| Compound | Symmetry | Theory | Unit cell volume [Å³] | Number of atoms in the cell | Volume per atom [Å³] |
|---|---|---|---|---|---|
| gamma-ZrH | P4_2/mmc | PBE | 52.38 | 4 | 13.10 |